Crystal	Symmetry	Functional	Result
Ni3Au2Ga8	Cmmm, orthorhombic	r2SCAN meta-GGA	energy above the convex hull 73 meV per atom; crystal binding energy relative to isolated atoms 3.62 eV/atom; N(E_F) 0.34 per eV per atom; unenhanced Sommerfeld coefficient γ 10.3 mJ/(mol K²); calculated density 9.22 g/cm³; heat of formation with spin-orbit effects included -0.278 eV/atom
Zr3Ni4Ge2Si2	Immm, orthorhombic	r2SCAN meta-GGA	energy above the convex hull 0.0 meV per atom; crystal binding energy relative to isolated atoms 5.66 eV/atom; N(E_F) 0.19 per eV per atom; unenhanced Sommerfeld coefficient γ 5.0 mJ/(mol K²); calculated density 7.38 g/cm³
ScZrNi10	Pmmm, orthorhombic	r2SCAN meta-GGA	energy above the convex hull 22 meV per atom; crystal binding energy relative to isolated atoms 4.95 eV/atom; N(E_F) 0.72 per eV per atom; unenhanced Sommerfeld coefficient γ 20.3 mJ/(mol K²); calculated density 8.01 g/cm³
FeCo2PtN	P4/mmm, tetragonal	r2SCAN meta-GGA	energy above the convex hull 26 meV per atom; crystal binding energy relative to isolated atoms 5.06 eV/atom; N(E_F) 0.54 per eV per atom; unenhanced Sommerfeld coefficient γ 6.35 mJ/(mol K²); calculated density 11.51 g/cm³; heat of formation with spin-orbit effects included -0.135 eV/atom